PBEsol run on Mg3Zn2Se2Te3 (R3m), (10-10) biaxial strain, ε = +1% finished: lattice constant a = 4.277 angstrom, c lattice constant = 53.87 angstrom, crystallographic density D_x = 4.305 g/cm3, mean nearest-neighbour (NN) spacing = 2.597 angstrom, shortest center-to-vertex distance in the Mg coordination polyhedron = 2.582 angstrom, distance from Mg to its farthest first-shell neighbor = 2.804 angstrom
r2SCANh run on Zn4TeS3 (P63mc) finished: calculated E_gap = 2.74 eV
HSE06 run on Ag2In2TeSe3 (C2), F_Te finished: (+/0) thermodynamic transition level above the valence band edge = 0.92 eV, (+/0) thermodynamic transition level below the conduction band edge = 0.01 eV
PET-MAD-S 1.6+D3(BJ) (machine-learned potential) run on Be2Cl3I (Cm) finished: softest optical mode frequency at q = 0 (negative if unstable) = 54.55 cm-1
rVV10 run on V2ReMoS8 (Pmm2), neutral Vac_S (next to 2 Re and 1 V), simulation box of 24 atoms finished: average DOS within approximately ±0.4 eV of the Fermi level = 0.437 states/eV per atom
r2SCAN run on Ag2Au4Sb (I4/mmm) finished: position of the reflectivity dip = 620 nm, reflectance R(λ_dip) = 66 %
r2SCAN run on BaB4Se7 (Pmn21) finished: electron effective mass m_e* along the a direction = 0.34 m0, c-axis electron effective mass = 0.85 m0, b-axis electron effective mass = 2.5 m0
r2SCAN+rVV10 shifted to the HSE06 gap run on CsRbSiSe2S (C2/m) finished: refractive index in the long-wavelength limit = 1.97, electronic dielectric constant = 3.87, real refractive index (589 nm) = 2.03, optical anisotropy Δn in the long-wavelength limit = 0.139, 589 nm birefringence = 0.172, Abbe number V_d = 20